First-principles data

When EuB2O4 (Pccn) is calculated with DFT-HSE06 (remark: the magnetic order is undecided), the net moment is 7.0 μB/formula unit.